Calculated properties

At the r2SCAN level, Ca2Cu4Zn3Al (P-4m2) shows a hull distance of 70 meV atom⁻¹, an E_coh of 2.96 eV per atom, a N(EF) of 0.50 per eV per atom, a band value of the electronic specific heat coefficient of 11.8 mJ/(mol K²) and a D_calc of 5.34 g/cc.
At the r2SCAN level, YZrFe2Ge2C (No. 8) shows a hull distance of 84 meV atom⁻¹, an E_coh of 5.47 eV per atom, a N(EF) of 0.33 per eV per atom, a band value of the electronic specific heat coefficient of 5.53 mJ/(mol K²) and a D_calc of 6.82 g/cc.
According to r²SCAN, harmonic, at constant volume, Sc5HfC4 (No. 12) has an isochoric heat capacity at 298 K from r2SCAN harmonic lattice dynamics of 200 J/(mol K).
At the r2SCAN level, Li2(OH)I (Pnma) shows a phonon entropy Sph(50 K) of 22.0 J/(mol K), a phonon entropy Sph(100 K) of 46.0 J/(mol K), a phonon entropy Sph(200 K) of 86.5 J/(mol K), a phonon entropy Sph(298 K) of 119.5 J/(mol K), a phonon entropy Sph(600 K) of 189.5 J/(mol K) and a phonon entropy Sph(1000 K) of 246.5 J/(mol K).
At the PBEsol+DMFT level, CoCuInBi (No. 31) shows a Sommerfeld coefficient γ of 7.764 mJ/(mol K²).
According to r2SCAN, the Ag5Zn8 IMC has a reaction volume change ΔV/V0 (elements → compound) of -0.829 %, an enthalpy of formation from the elements of -44.6 kJ/mol, a ΔE vs. competing phases of -14 kJ/mol, a Young's modulus (Y) of 151 GPa, an inverse volume compressibility of 104 GPa and a shear modulus of elasticity of 60 GPa.
According to r²SCAN, harmonic, at constant volume, Mg3BiN (Pm-3m) has an isochoric heat capacity at 298 K from r2SCAN harmonic lattice dynamics of 109.5 J/(mol K).
At the PBEsol+DMFT level, Co5Cu3 (No. 25) shows a Sommerfeld coefficient γ of 111.92 mJ/(mol K²).
According to r2SCAN, La3Al2Si4 (No. 12) has a hull distance of 94 meV atom⁻¹, an E_coh of 4.82 eV per atom, a N(EF) of 0.46 per eV per atom, a band value of the electronic specific heat coefficient of 9.72 mJ/(mol K²) and a D_calc of 4.82 g/cc.
According to r²SCAN+rVV10, Sn4SiAs6 (No. 9) has a hull distance of 99 meV atom⁻¹, an E_coh of 3.37 eV per atom, a N(EF) of 0.06 per eV per atom, a band value of the electronic specific heat coefficient of 1.6 mJ/(mol K²), a D_calc of 5.44 g/cc and an E_form (SOC) of 0.005 eV per atom.
According to r2SCAN, Hf5ZnSb3 (No. 193) has a hull distance of 0.0 meV atom⁻¹, an E_coh of 5.11 eV per atom, a N(EF) of 0.41 per eV per atom, a band value of the electronic specific heat coefficient of 8.64 mJ/(mol K²), a D_calc of 12.05 g/cc and an E_form (SOC) of -0.569 eV per atom.
At the r2SCAN level, La6MnGe2S14 (No. 143) shows a phonon entropy Sph(50 K) of 74 J/(mol K), a phonon entropy Sph(100 K) of 237 J/(mol K), a phonon entropy Sph(200 K) of 524 J/(mol K), a phonon entropy Sph(298 K) of 727 J/(mol K), a phonon entropy Sph(600 K) of 1109 J/(mol K) and a phonon entropy Sph(1000 K) of 1398 J/(mol K).
At the r²SCAN+rVV10 level, Na2PaPuTe4 (No. 10) shows a hull distance of 6 meV atom⁻¹, an E_coh of 4.09 eV per atom, a N(EF) of 0.66 per eV per atom, a band value of the electronic specific heat coefficient of 12.48 mJ/(mol K²), a D_calc of 6.63 g/cc and an E_form (SOC) of -1.206 eV per atom.
According to r2SCAN, CaY2ScSe4 (No. 10) has a hull distance of 41 meV atom⁻¹, an E_coh of 5.06 eV per atom, a N(EF) of 0.49 per eV per atom, a band value of the electronic specific heat coefficient of 9.12 mJ/(mol K²) and a D_calc of 5.14 g/cc.
According to r²SCAN, harmonic, at constant volume, Ca2Ti3O8 (No. 12) has an isochoric heat capacity at 298 K from r2SCAN harmonic lattice dynamics of 244 J/(mol K).
At the r2SCAN level, YNi2Ge (No. 62) shows a hull distance of 39 meV atom⁻¹, an E_coh of 4.94 eV per atom, a N(EF) of 0.44 per eV per atom, a band value of the electronic specific heat coefficient of 4.12 mJ/(mol K²) and a D_calc of 7.37 g/cc.